{"compound": "gallium iodate", "space_group": "P6₃, #173", "system": "V_{O}, Wyckoff 6c, x = 0.05, y = 0.22, z = 0.89", "method": "r2SCAN with HSE06 band edges", "remark": "further charges may be stable", "emission bandwidth at room temperature for electron capture by a center of charge +2 [eV]": 0.74}
{"compound": "O₈SnSrV₂", "space_group": "C2/c, #15", "system": "N_{O}, Wyckoff position 8f (0.23, 0.23, 0.21)", "method": "r2SCAN with HSE06 band edges", "remark": "further charges may be stable", "emission bandwidth at room temperature for electron capture by a center of charge 0 [eV]": 0.66}
{"compound": "Ca₂P₂S₆", "space_group": "P2₁/c, #14", "system": "Br_{S}, on the 4e position, fractional coordinates 0.38, 0.01, 0.76", "method": "r2SCAN with HSE06 band edges", "FWHM at room temperature of the luminescence from hole capture by a centre of charge 0 [eV]": 0.54}
{"compound": "Al₃N₄Y", "space_group": "Cm, #8", "system": "Niᵢ", "method": "r2SCAN with HSE06 band edges", "remark": "further charges may be stable", "emission bandwidth at room temperature for electron capture by a center of charge +1 [eV]": 0.53}
{"compound": "tetragonal barium titanate", "system": "Hf_{Ba}", "method": "DD-RSH-CAM", "remark": "further charges may be stable; By its imaginary polar vibration the perfect crystal would distort at 0 K, and these numbers are for the undistorted form", "FWHM at room temperature of the luminescence from hole capture by a centre of charge +1 [eV]": 0.77}
{"compound": "magnesium cyanamide", "space_group": "P6₃/mmc, #194", "system": "Nᵢ", "method": "r2SCAN with HSE06 band edges", "emission bandwidth at room temperature for electron capture by a center of charge 0 [eV]": 0.92}
{"compound": "OPYZn", "space_group": "R3̄m, #166", "system": "vanadium dopant on a Zn site", "method": "r2SCAN with HSE06 band edges", "emission bandwidth at room temperature for electron capture by a center of charge +1 [eV]": 0.31}
{"compound": "YAG (Y3Al5O12)", "space_group": "Ia-3d", "system": "Hf on Y's site", "method": "DD-RSH-CAM", "remark": "further charges may be stable", "FWHM at room temperature of the luminescence from hole capture by a centre of charge 0 [eV]": 0.71}
{"compound": "Bi₄O₁₁V₂", "space_group": "P1̄, #2", "system": "vanadium self-interstitial", "method": "r2SCAN with HSE06 band edges", "remark": "further charges may be stable", "FWHM at room temperature of the luminescence from hole capture by a centre of charge +4 [eV]": 0.58}
{"compound": "ilmenite-type CuVO3", "space_group": "R-3", "system": "O vacancy", "method": "r2SCAN with HSE06 band edges", "remark": "further charges may be stable", "FWHM at room temperature of the luminescence from hole capture by a centre of charge +1 [eV]": 0.25}
{"compound": "bytízite (Cu₃SbSe₃)", "system": "Co_{Cu}, Wyckoff 4c, x = 0.21, y = 0.25, z = 0.05", "method": "r2SCAN with HSE06 band edges", "FWHM at room temperature of the luminescence from hole capture by a centre of charge -1 [eV]": 0.27}
{"compound": "SiS2-type beryllium chloride", "system": "V_{Cl}", "method": "r2SCAN+rVV10 with HSE06 band edges", "FWHM at room temperature of the luminescence from hole capture by a centre of charge 0 [eV]": 0.88}
{"compound": "Ba3Lu4O9", "space_group": "R3", "system": "F on O's site, site 9b at 0.0 0.54 0.58", "method": "r2SCAN with HSE06 band edges", "remark": "further charges may be stable", "FWHM at room temperature of the luminescence from hole capture by a centre of charge 0 [eV]": 0.50}
{"compound": "cubic yttrium oxide", "space_group": "Ia3̄, #206", "system": "K_{Y}, Wyck. 8a, frac. coords. 0 0 0", "method": "DD-RSH-CAM", "remark": "further charges may be stable", "emission bandwidth at room temperature for electron capture by a center of charge -1 [eV]": 0.70}
{"compound": "Ba5Se4S", "space_group": "Immm", "system": "Se vacancy, site 4j at 0.5 0 0.3", "method": "r2SCAN+rVV10 with HSE06 band edges", "remark": "further charges may be stable", "FWHM at room temperature of the luminescence from hole capture by a centre of charge +1 [eV]": 0.42}
{"compound": "BF₁₃Sn₅", "space_group": "P2₁/c, #14", "system": "Be_{B}", "method": "r2SCAN+rVV10 with HSE06 band edges", "emission bandwidth at room temperature for electron capture by a center of charge 0 [eV]": 0.79}